At the r2SCAN + SOC level, AlO8Te2V (P2_1/c) shows a VB spin splitting of 0.00 meV, an α (VB spin splitting) of 0.00 eV Å, a conduction-electron spin splitting of 0.00 meV and a spin-splitting coefficient α for conduction electrons of 0.00 eV Å.